Simulation summary

When intermetallic NiRuIr (Imm2) is calculated with r2SCAN, the unscreened Drude ħω_p is 6.02 eV, the lowest principal unscreened plasma frequency is 5.42 eV, the LSPR quality factor −ε′/ε″ (λ = 633 nm) is 0.58, the solar-weighted absorptance of an optically thick sample is 24 %, the luminous transmittance of a 10 nm thick film is 8 % and the width of the hyperbolic frequency range is 0.00 eV.
We ran r2SCAN on intermetallic CaPt₄Au (F4̄3m) and found that its unscreened Drude ħω_p is 4.69 eV, its LSPR quality factor −ε′/ε″ (λ = 633 nm) is 0.28, its solar-weighted absorptance of an optically thick sample is 35 %, its luminous transmittance of a 10 nm thick film is 25 % and its absorptive part ε2 of the interband dielectric function averaged from 800 to 2500 nm is 42.
We ran r2SCAN on Y2Rh5SnB2 (P4/mbm) and found that its unscreened Drude ħω_p is 3.29 eV, its lowest principal unscreened plasma frequency is 1.42 eV, its lowest volume plasmon energy Ep is 12.86 eV, its solar-weighted absorptance of an optically thick sample is 48 %, its luminous transmittance of a 10 nm thick film is 25 % and its width of the hyperbolic frequency range is 0.00 eV.
When intermetallic Mg₃Pd₁₂Ag (P4/mmm) is calculated with r2SCAN, the unscreened Drude ħω_p is 5.33 eV, the lowest principal unscreened plasma frequency is 5.23 eV, the LSPR quality factor −ε′/ε″ (λ = 633 nm) is 0.54, the solar-weighted absorptance of an optically thick sample is 31 %, the luminous transmittance of a 10 nm thick film is 27 % and the width of the hyperbolic frequency range is 0.00 eV.